Within r2SCAN, orthorhombic Au6ZnAl2 [Fmmm, orthorhombic] is found to have a volume-specific absorption cross-section σ_abs/V of a small sphere in H₂O (400–700 nm) of 17 μm²/μm³ and a volume-specific absorption cross-section σ_abs/V of a small sphere in H₂O (700–1350 nm) of 2.3 μm²/μm³. Within r2SCAN, trigonal FeRh3Ga2 [P-3m1, trigonal] is found to have a volume-specific absorption cross-section σ_abs/V of a small sphere in H₂O (400–700 nm) of 10 μm²/μm³ and a volume-specific absorption cross-section σ_abs/V of a small sphere in H₂O (700–1350 nm) of 5.5 μm²/μm³. monoclinic Zr2AlSi2 [C2/c, monoclinic] was studied in r2SCAN, where its volume-specific absorption cross-section σ_abs/V of a small sphere in H₂O (400–700 nm) equals 12 μm²/μm³ and its volume-specific absorption cross-section σ_abs/V of a small sphere in H₂O (700–1350 nm) equals 5.3 μm²/μm³. monoclinic AlTa6C3S6 [C2/m, monoclinic] was studied in r2SCAN, where its volume-specific absorption cross-section σ_abs/V of a small sphere in H₂O (400–700 nm) equals 15 μm²/μm³ and its volume-specific absorption cross-section σ_abs/V of a small sphere in H₂O (700–1350 nm) equals 9.1 μm²/μm³. tetragonal MgFePt2 [P4/mmm, tetragonal] was studied in r2SCAN, where its volume-specific absorption cross-section σ_abs/V of a small sphere in H₂O (400–700 nm) equals 11 μm²/μm³ and its volume-specific absorption cross-section σ_abs/V of a small sphere in H₂O (700–1350 nm) equals 3.1 μm²/μm³. Within r2SCAN, Ba2RhO4 [I4/mmm] is found to have a volume-specific absorption cross-section σ_abs/V of a small sphere in H₂O (400–700 nm) of 14 μm²/μm³ and a volume-specific absorption cross-section σ_abs/V of a small sphere in H₂O (700–1350 nm) of 12 μm²/μm³. Within r2SCAN, monoclinic La2ReOs2B5 [C2, monoclinic] is found to have a volume-specific absorption cross-section σ_abs/V of a small sphere in H₂O (400–700 nm) of 11 μm²/μm³ and a volume-specific absorption cross-section σ_abs/V of a small sphere in H₂O (700–1350 nm) of 3.9 μm²/μm³. tetragonal La2MgPt3Ge4 [P-4m2, tetragonal] was studied in r2SCAN, where its volume-specific absorption cross-section σ_abs/V of a small sphere in H₂O (400–700 nm) equals 17 μm²/μm³ and its volume-specific absorption cross-section σ_abs/V of a small sphere in H₂O (700–1350 nm) equals 8.3 μm²/μm³. Within r2SCAN, Pd6InO8 [Fm-3m] is found to have a volume-specific absorption cross-section σ_abs/V of a small sphere in H₂O (400–700 nm) of 8.2 μm²/μm³ and a volume-specific absorption cross-section σ_abs/V of a small sphere in H₂O (700–1350 nm) of 1.1 μm²/μm³. Hf4Rh7Si6 [Im-3m] was studied in r2SCAN, where its volume-specific absorption cross-section σ_abs/V of a small sphere in H₂O (400–700 nm) equals 9.4 μm²/μm³ and its volume-specific absorption cross-section σ_abs/V of a small sphere in H₂O (700–1350 nm) equals 2.3 μm²/μm³. Within r2SCAN, Sc4P2SeS [I-4m2] is found to have a volume-specific absorption cross-section σ_abs/V of a small sphere in H₂O (400–700 nm) of 12 μm²/μm³ and a volume-specific absorption cross-section σ_abs/V of a small sphere in H₂O (700–1350 nm) of 19 μm²/μm³. Within r2SCAN, hexagonal CaZrPt2As2 [P63/mmc, hexagonal] is found to have a volume-specific absorption cross-section σ_abs/V of a small sphere in H₂O (400–700 nm) of 11 μm²/μm³ and a volume-specific absorption cross-section σ_abs/V of a small sphere in H₂O (700–1350 nm) of 9.7 μm²/μm³. Within r2SCAN+rVV10, tetragonal InTe is found to have a volume-specific absorption cross-section σ_abs/V of a small sphere in H₂O (400–700 nm) of 5.7 μm²/μm³ and a volume-specific absorption cross-section σ_abs/V of a small sphere in H₂O (700–1350 nm) of 0.92 μm²/μm³. cubic Cu7As [Fm-3m, cubic] was studied in r2SCAN, where its volume-specific absorption cross-section σ_abs/V of a small sphere in H₂O (400–700 nm) equals 19 μm²/μm³ and its volume-specific absorption cross-section σ_abs/V of a small sphere in H₂O (700–1350 nm) equals 2.0 μm²/μm³. orthorhombic Na2PdPtIn4 [Amm2, orthorhombic] was studied in r2SCAN, where its volume-specific absorption cross-section σ_abs/V of a small sphere in H₂O (400–700 nm) equals 22 μm²/μm³ and its volume-specific absorption cross-section σ_abs/V of a small sphere in H₂O (700–1350 nm) equals 4.6 μm²/μm³. Within r2SCAN, tetragonal LaY2Al [P4/mmm, tetragonal] is found to have a volume-specific absorption cross-section σ_abs/V of a small sphere in H₂O (400–700 nm) of 15 μm²/μm³ and a volume-specific absorption cross-section σ_abs/V of a small sphere in H₂O (700–1350 nm) of 4.6 μm²/μm³. Within r2SCAN, orthorhombic PtGa2Al6 [Immm, orthorhombic] is found to have a volume-specific absorption cross-section σ_abs/V of a small sphere in H₂O (400–700 nm) of 6.0 μm²/μm³ and a volume-specific absorption cross-section σ_abs/V of a small sphere in H₂O (700–1350 nm) of 5.5 μm²/μm³. Within r2SCAN, Cr4RhPd [F-43m] is found to have a volume-specific absorption cross-section σ_abs/V of a small sphere in H₂O (400–700 nm) of 11 μm²/μm³ and a volume-specific absorption cross-section σ_abs/V of a small sphere in H₂O (700–1350 nm) of 3.9 μm²/μm³. monoclinic Mg2Ni2Ga3 [C2/m, monoclinic] was studied in r2SCAN, where its volume-specific absorption cross-section σ_abs/V of a small sphere in H₂O (400–700 nm) equals 15 μm²/μm³ and its volume-specific absorption cross-section σ_abs/V of a small sphere in H₂O (700–1350 nm) equals 5.6 μm²/μm³. Within r2SCAN, AgZn4Al5 [C2/m] is found to have a volume-specific absorption cross-section σ_abs/V of a small sphere in H₂O (400–700 nm) of 6.5 μm²/μm³ and a volume-specific absorption cross-section σ_abs/V of a small sphere in H₂O (700–1350 nm) of 0.82 μm²/μm³. orthorhombic La2InBi [Cmcm, orthorhombic] was studied in r2SCAN+rVV10, where its volume-specific absorption cross-section σ_abs/V of a small sphere in H₂O (400–700 nm) equals 15 μm²/μm³ and its volume-specific absorption cross-section σ_abs/V of a small sphere in H₂O (700–1350 nm) equals 5.0 μm²/μm³. monoclinic NbAu8Al2 [C2/m, monoclinic] was studied in r2SCAN, where its volume-specific absorption cross-section σ_abs/V of a small sphere in H₂O (400–700 nm) equals 15 μm²/μm³ and its volume-specific absorption cross-section σ_abs/V of a small sphere in H₂O (700–1350 nm) equals 3.9 μm²/μm³. Within r2SCAN, monoclinic YSc2HfAs4 [P2/m, monoclinic] is found to have a volume-specific absorption cross-section σ_abs/V of a small sphere in H₂O (400–700 nm) of 12 μm²/μm³ and a volume-specific absorption cross-section σ_abs/V of a small sphere in H₂O (700–1350 nm) of 7.8 μm²/μm³. tetragonal La6YAl [P4/mmm, tetragonal] was studied in r2SCAN, where its volume-specific absorption cross-section σ_abs/V of a small sphere in H₂O (400–700 nm) equals 16 μm²/μm³ and its volume-specific absorption cross-section σ_abs/V of a small sphere in H₂O (700–1350 nm) equals 3.2 μm²/μm³. Within r2SCAN+rVV10, La6S5 [C2/m] is found to have a volume-specific absorption cross-section σ_abs/V of a small sphere in H₂O (400–700 nm) of 40 μm²/μm³ and a volume-specific absorption cross-section σ_abs/V of a small sphere in H₂O (700–1350 nm) of 10 μm²/μm³. tetragonal HfRhPt2 [P4/mmm, tetragonal] was studied in r2SCAN, where its volume-specific absorption cross-section σ_abs/V of a small sphere in H₂O (400–700 nm) equals 7.4 μm²/μm³ and its volume-specific absorption cross-section σ_abs/V of a small sphere in H₂O (700–1350 nm) equals 4.4 μm²/μm³.